Computed values

Compound & Symmetry & System & Theory & Remark & Result \\
\hline
LiAgIn2 & Fm-3m & - & WC & - & lowest optical phonon frequency at Γ (imaginary shown as negative) 100.3 cm⁻¹ \\
La3AuAl3Ge2 & P-62m & - & r²SCAN & - & DOS(EF) (with SOC) 0.48 per eV per atom \\
Pb2NiPdO6 & R3 & - & r²SCAN+U & - & AFM ordering temperature (TN) 45 K; magnetic transition temperature from mean-field theory (MFT) 59 K; θCW -51 K; spin wave (SW) bandwidth WSW 19 meV; spin-wave velocity vsw (maximum) 11 km/s \\
LaGa3 & C2/m & - & r²SCAN & - & C44 63.4 GPa; C55 52.1 GPa; C66 46.9 GPa; C15 23.6 GPa; C25 -9.1 GPa; C35 4.5 GPa \\
LaCrO4 & P21/c & (Cr_La + La_Cr) defect complex, charge: 0 & r²SCAN+U & ends as another defect, in which an exchanged atom lies far from the site that it was given & defect formation energy E_form of a closely spaced antisite pair 3.79 eV \\
MgCd3Se2Te2 & Cmm2 & - & r²SCAN0 & - & calculated Eg 2.6 eV \\
Sc4In2O9 & P-3c1 & (01-12) surface & r²SCAN & - & surface IE (semilocal DFT) 6.10 eV; surface electron affinity (semilocal DFT) 1.66 eV \\
La2TiPdAs2O2 & P-4m2 & - & HSE & - & calculated Eg 0.6 eV \\
SrP2TeO8 & P21/c & - & r²SCAN shifted to the HSE06 gap & - & refractive index at 589 nm at 32° to the c axis 1.75; b-axis refractive index at 589 nm 1.80; index of refraction at 37° to the a-axis for a wavelength of 589 nm 1.86 \\
EuF2 & Fm-3m & - & r²SCAN & - & 5d orbital population per Eu atom (occupied states) 0.6; band center ε_5d − E_VBM of occupied Eu states -8.30 eV; 4f orbital population per Eu atom (occupied states) 7.0; band center ε_4f − E_VBM of occupied Eu states -0.15 eV; 2p orbital population per F atom (occupied states) 5.5; band center ε_2p − E_VBM of occupied F states -7.88 eV \\
Sr3V2O8 & R-3m & electrons & HSE06+SOC & - & highest power factor normalised by the relaxation time at room temperature 15 ×10¹⁰ W/(m K² s); highest power factor normalised by the relaxation time at 600 K 22 ×10¹⁰ W/(m K² s); highest power factor normalised by the relaxation time at 900 K 23 ×10¹⁰ W/(m K² s) \\
Ti2AgC & R-3m & - & r²SCAN & - & hyperbolic bandwidth 0.00 eV; average interband ε₂ between 800 and 2500 nm 45 \\
V3PtBe8 & P3m1 & - & r²SCAN & - & ε1 at 633 nm 6.2; imaginary part of the dielectric function at 633 nm 23 \\
Ti2GeSi3 & C2221 & - & r²SCAN & - & average Ti vibrational frequency ωav 270 cm⁻¹; average Ge vibrational frequency ωav 173 cm⁻¹; average Si vibrational frequency ωav 272 cm⁻¹ \\
Pa-3 PdAs2(100) on P4mm BaTiO3(210) & - & - & r²SCAN+rVV10 with HSE06 band edges & this method failed a lab check: a barrier's change between two metals on one substrate & Schottky barrier height for electrons 0.28 eV; Schottky barrier height for holes 3.00 eV \\
HfxZr1−xS2 (x = 0.629) & P-3m1 & disordered solid solution & r²SCAN+rVV10 & - & V/N 23 Å³/atom \\
Ba(IO3)2 & Pbcn & - & r²SCAN+rVV10 & - & B0 41 GPa \\
Pb3ZnSTe3 & R3m & - & PET-OMat-S (machine-learned potential) & - & elastic modulus C44 1.61 GPa; ν (Hill average) 0.419 \\
La6OsPt2Cl3 & C2/m & - & r²SCAN+rVV10 & - & average interband ε₂ between 800 and 2500 nm 17 \\
Ca3Ag2Au4 & C2/m & - & r²SCAN & - & bare conduction-electron plasma energy Ep 4.99 eV; lowest of the three principal unscreened plasma energies 4.09 eV; position of the lowest plasmon resonance 8.40 eV; localized surface plasmon resonance quality factor −ε1/ε2 at 633 nm 0.50; opaque-surface solar absorptance α_sol 37 %; T_lum (film thickness 10 nm) 37 % \\
Ba6AuN3 & P21/m & - & r²SCAN+rVV10 & - & free-carrier plasma frequency 1.23 eV; Fermi velocity vF (rms) 2.35 ×10⁵ m/s; electrical resistivity times electron MFP 83.2 ×10⁻¹⁶ Ω m²; lowest plasma frequency ωp 0.58 eV; largest principal plasma frequency 1.86 eV; ρλ along the most favorable axis 39.0 ×10⁻¹⁶ Ω m² \\
C4H6O6 & P-1 & - & r²SCAN+rVV10 & - & formation energy relative to the convex hull 125 meV atom⁻¹; cohesive energy (E_coh) 4.74 eV atom⁻¹; mass per unit volume 1.94 g cm⁻³ \\
C6H12CaO12Zn & C2/c & - & r²SCAN+rVV10 & - & B0 34 GPa \\
Fm-3m Cs2PtCl6(110) on P4mm BaTiO3(110) & - & - & r²SCAN+rVV10 & - & work of separation 0.49 J m-2; minimum interfacial distance 2.89 angstrom; interfacial dipole -0.15 eV \\